## yttrium sulfide (space group Pbcn)
MACE-MPA-0 (machine-learned potential) results
cell volume (Z = 4): 490.2 Å³